DFT results

| formula | space group | theory | result |
|---|---|---|---|
| RbK2PtO2 | Pnnm | DFT-r2SCAN | quadrupole coupling size (K) 5.09 MHz; highest NQR line (K) 2.55 MHz; field gradient Vzz (O) -8.70 ×10²¹ V/m²; field gradient's asymmetry (O) 0.05; quadrupole coupling size (O) 5.39 MHz; highest NQR line (O) 1.62 MHz |
| CsK(BH4)2 | R-3m | DFT-r2SCAN | quadrupole coupling size (K) 0.041 MHz; highest NQR line (K) 0.021 MHz; field gradient Vzz (B) -0.127 ×10²¹ V/m²; field gradient's asymmetry (B) 0.00; quadrupole coupling size (B) 0.124 MHz; highest NQR line (B) 0.062 MHz |
| Ca2PtAl4Ge2 | I4/mmm | DFT-r2SCAN | quadrupole coupling size (Al) 12.3 MHz; highest NQR line (Al) 3.34 MHz; field gradient Vzz (Ge) -2.05 ×10²¹ V/m²; field gradient's asymmetry (Ge) 0.00; quadrupole coupling size (Ge) 9.70 MHz; highest NQR line (Ge) 1.62 MHz |
| BaAsF | C2/m | r²SCAN+rVV10 | quadrupole coupling size (As) 196 MHz; highest NQR line (As) 98.6 MHz; field gradient Vzz (F) -1.33 ×10²¹ V/m²; field gradient's asymmetry (F) 0.03 |
| MgInGaO4 | R3m | DFT-r2SCAN | quadrupole coupling size (In) 157 MHz; highest NQR line (In) 26.2 MHz; field gradient Vzz (Ga) -7.15 ×10²¹ V/m²; field gradient's asymmetry (Ga) 0.00; quadrupole coupling size (Ga) 29.6 MHz; highest NQR line (Ga) 14.8 MHz |
| Hf2PdGa | P4/mmm | DFT-r2SCAN | quadrupole coupling size (Pd) 22.1 MHz; highest NQR line (Pd) 6.63 MHz; field gradient Vzz (Ga) -8.25 ×10²¹ V/m²; field gradient's asymmetry (Ga) 0.00; quadrupole coupling size (Ga) 34.1 MHz; highest NQR line (Ga) 17.1 MHz |
| HfS2I2 | C2/m | r²SCAN+rVV10 | quadrupole coupling size (I) 449 MHz; highest NQR line (I) 123 MHz |
| BaGaAs | P3m1 | r²SCAN+rVV10 | quadrupole coupling size (Ga) 20.7 MHz; highest NQR line (Ga) 10.4 MHz; field gradient Vzz (As) -7.36 ×10²¹ V/m²; field gradient's asymmetry (As) 0.00; quadrupole coupling size (As) 55.3 MHz; highest NQR line (As) 27.7 MHz |
| La2MnPt3Ga4 | P-4m2 | DFT-r2SCAN | quadrupole coupling size (Mn) 2.92 MHz; highest NQR line (Mn) 0.860 MHz |
| CrCoPt2 | I4/mmm | DFT-r2SCAN | quadrupole coupling size (Co) 43.5 MHz |
| LuNbB4 | P6/mmm | DFT-r2SCAN | quadrupole coupling size (Nb) 15.6 MHz; highest NQR line (Nb) 2.60 MHz; field gradient Vzz (B) 0.14 ×10²¹ V/m²; field gradient's asymmetry (B) 0.00; quadrupole coupling size (B) 0.133 MHz; highest NQR line (B) 0.066 MHz |
| Cu3Co4ZrO12 | Immm | r²SCAN+U | quadrupole coupling size (Zr) 20.6 MHz; highest NQR line (Zr) 6.16 MHz |
| VZn | P4/mmm | DFT-r2SCAN | quadrupole coupling size (Zn) 18.0 MHz; highest NQR line (Zn) 5.41 MHz |
| La3Co4Ga4 | I-43m | DFT-r2SCAN | quadrupole coupling size (Co) 21.5 MHz; highest NQR line (Co) 4.51 MHz; field gradient Vzz (Ga) -8.71 ×10²¹ V/m²; field gradient's asymmetry (Ga) 0.05; quadrupole coupling size (Ga) 36.0 MHz; highest NQR line (Ga) 18.0 MHz |
| Y5Ge2Sb | I4/mcm | DFT-r2SCAN | quadrupole coupling size (Sb) 19.7 MHz; highest NQR line (Sb) 5.91 MHz |
| CaCo4In6 | I-42m | DFT-r2SCAN | quadrupole coupling size (Co) 31.4 MHz; highest NQR line (Co) 6.27 MHz |